{"compound": "LaGa₂Sb", "space_group": "P4/mmm, tetragonal", "method": "SevenNet-l3i5 (machine-learned potential)", "volume of the conventional unit cell (Z = 1) [Å³]": 98.62}